Ti2VCN2 (I4mm) was studied in vdW-DF2, where its electronic DOS in a window of about ±0.4 eV centered on the Fermi energy equals 0.571 states/eV per atom.
TiAs4 (Cmmm) was studied in rVV10, where its electronic DOS in a window of about ±0.4 eV centered on the Fermi energy equals 0.528 states/eV per atom, its polycrystalline shear modulus in the Voigt-Reuss-Hill approximation equals 39.11 GPa, its E_VRH equals 98.77 GPa and its Hill-averaged Poisson ratio equals 0.263.
LuSc₂Sn₃O₆ (C2/m) was studied in optPBE-vdW, where its electronic DOS in a window of about ±0.4 eV centered on the Fermi energy equals 0.126 states/eV per atom and its alloy formation enthalpy from the R3̄m parent compounds ScSnO₂ and LuSnO₂ equals 3.524 meV/atom.
A Fe_V center (site 1 of 4) in ordered Zr₀.₂₅Ti₀.₇₅V₂ (P3m1) (1 of 24 replaced) was studied in PBEsol, where its electronic DOS in a window of about ±0.4 eV centered on the Fermi energy equals 1.610 states/eV per atom.
Within OFR2, Co₂Ni₂IrAl₅ (C2/m) is found to have an electronic DOS in a window of about ±0.4 eV centered on the Fermi energy of 0.485 states/eV per atom.
A neutral V_Sn center in AuCu₄Sn (F4̄3m) (cell size N_atoms = 24) was studied in r2SCAN, where its electronic DOS in a window of about ±0.4 eV centered on the Fermi energy equals 0.347 states/eV per atom.
Within LDA, HfSnPt₂S₈ (P2/m) is found to have an electronic DOS in a window of about ±0.4 eV centered on the Fermi energy of 0.229 states/eV per atom.
Tb2CuInC (P4/mmm) was studied in HSE06, where its electronic DOS in a window of about ±0.4 eV centered on the Fermi energy equals 0.498 states/eV per atom, its spin polarisation of the electronic states near the Fermi level equals 1.38 % and its maximum site-projected spin moment equals 6.047 Bohr magnetons.
NbSn₃S₅Se₃ (Cm) was studied in WC, where its electronic DOS in a window of about ±0.4 eV centered on the Fermi energy equals 0.320 states/eV per atom.
Within rev-vdW-DF2, a neutral V_Nb center in NbWTe₄ (P3̄m1) (cell size N_atoms = 48) (remark: doubtful: the cells may differ in a second way, such as a distortion that only some of them made, so their differences needn't come from the stated change) is found to have an electronic DOS in a window of about ±0.4 eV centered on the Fermi energy of 0.425 states/eV per atom.
Within r2SCAN+D3(BJ), a P_S center (next to 2 Sn and 1 Ti) in ZrTiSn₂S₈ (P2/m) (1 of 16 replaced) is found to have an electronic DOS in a window of about ±0.4 eV centered on the Fermi energy of 0.203 states/eV per atom.
Mg₂Au₁₀AlGa (P4̄m2) was studied in r2SCAN, where its electronic DOS in a window of about ±0.4 eV centered on the Fermi energy equals 0.289 states/eV per atom.
A Sn_Si center (8-fold site) in Sr₃Si₅ (P31m) (1 of 15 replaced) was studied in MS-B86bl, where its electronic DOS in a window of about ±0.4 eV centered on the Fermi energy equals 0.296 states/eV per atom.
Within r2SCAN+SOC, a neutral Tc vacancy in CsTcCl6 (R-3m) (32-atom cell) is found to have an electronic DOS in a window of about ±0.4 eV centered on the Fermi energy of 1.168 states/eV per atom.
1T-NbS2 (P-3m1) was studied in r2SCAN+D3(BJ)-ATM, where its electronic DOS in a window of about ±0.4 eV centered on the Fermi energy equals 0.524 states/eV per atom.
D022 NbGa₃ was studied in OFR2, where its electronic DOS in a window of about ±0.4 eV centered on the Fermi energy equals 0.178 states/eV per atom.